DFT results

compound & symmetry & functional & Debye temperature (elastic) [K] \\
\hline
VTaNb & P3m1 & GGA-PBEsol & 270.5 \\
HfWTi$_{2}$Si$_{4}$ & Pmm2 & HSE & 432.3 \\
Mg$_{3}$BN$_{3}$ (magnesium boronitride) & P6$_{3}$/m & PET-OMat-S (machine-learned potential) & 826.2 \\
MnGa2S2Se2 & P1 & LC-ωPBE & 279.9 \\
ordered GaP$_{0.6}$As$_{0.4}$ & Imm2 & GFN1-xTB (tight binding) & 335.4 \\
Rb$_{2}$CdF$_{2}$Cl$_{2}$ & I4/mmm & HSE & 205.6 \\
CaTaNO2 & P4/mmm & r²SCAN & 608.3 \\
CsTiO$_{6}$Br & P312 & GGA-PBEsol & 307.2 \\
TaPtZn2 & P4mm & GGA-PBEsol & 314.4 \\
SrPtBr6 & R-3 & r²SCAN & 147.0 \\
ordered InP$_{0.4}$As$_{0.6}$ & C2 & GFN1-xTB (tight binding) & 208.4 \\
ordered In$_{0.25}$Ga$_{0.75}$Sb & I$\bar{4}$2m & GGA-PBEsol & 235.7 \\
Ca2AuCu & Fm-3m & GGA-PBEsol & 222.0 \\
BaSrNi$_{2}$O$_{6}$ & Fm$\bar{3}$m & PET-OMat-S (machine-learned potential) & 371.7 \\
SrCa$_{2}$N$_{2}$ & P$\bar{3}$m1 & GGA-PBEsol & 368.6 \\
LuNi$_{2}$TaO$_{6}$ & R3 & HSE & 455.1 \\
Cd3HgS3Se & R3m & DFT-LDA & 196.2 \\